When Cr₂NiMnO₆ (R3, rhombohedral) is calculated with PBE+U, the cell volume V (hexagonal axes) is 303.3 Å³, the number of atoms in the cell is 30 and the volume per atom is 10.11 Å³.
We ran PBEsol on Ge5SSe2Te2 (R3m) and found that its cell volume V (hexagonal axes, 30 atoms) is 690.5 Å³.
When Be₁₃La (Fm3̄c, cubic) is calculated with r2SCAN, the cell volume V (Z = 8) is 1128 Å³.
When BaGe₂O₅ (Cmce, orthorhombic) is calculated with r2SCAN, the cell volume V is 786.6 Å³ and the number of atoms in the cell is 64.
When Pb₃Ge₅ (R3m, rhombohedral) is calculated with r2SCAN, the cell volume V (hexagonal axes, 24 atoms) is 682.4 Å³.
We ran WC on BaKI₃ (R3̄, rhombohedral) and found that its cell volume V (hexagonal axes) is 1487 Å³, its number of formula units Z is 6 and its volume per atom is 49.56 Å³.
When TlMn₂AsTe (P4/mmm, tetragonal) is calculated with r2SCAN, the cell volume V (Z = 2) is 261.8 Å³.
We ran LDA on MoSrO₄ (Cmcm, orthorhombic) and found that its cell volume V (24 atoms) is 369.7 Å³ and its volume per atom is 15.41 Å³.
When Cr₂SrK₂O₈ (R3̄m, rhombohedral) is calculated with r2SCAN, the cell volume V (hexagonal axes, 39 atoms) is 580.3 Å³.
When Be₁₂Sb₄O₂₁ (Imm2, orthorhombic) is calculated with r2SCAN, the cell volume V is 680.8 Å³ and the number of formula units Z is 2.
We ran r2SCAN on V₄Ga₃Cs₃O₁₆ (P1̄, triclinic) and found that its cell volume V (26 atoms) is 423.8 Å³ and its volume per atom is 16.30 Å³.
We ran optB86b-vdW on rhombohedral CrBr₃ and found that its cell volume V (hexagonal axes, Z = 6) is 632.2 Å³.
We ran PBEsol on cubic RuSrO₃ (Pm3̄m, cubic) and found that its cell volume V is 59.83 Å³, its number of atoms in the cell is 5 and its volume per atom is 11.97 Å³.
We ran PBEsol on Al₅CuCo₄ (P4/mmm, tetragonal) and found that its cell volume V is 115.6 Å³ and its number of atoms in the cell is 10.
We ran HSEsol on CsTlMnCl6 (F-43m) and found that its cell volume V is 1045 Å³, its number of formula units Z is 4 and its volume per atom is 29.03 Å³.
We ran HSE06+D3(BJ) on ScBiSe2Cl2 (Cm) and found that its cell volume V is 634.8 Å³ and its number of atoms in the cell is 24.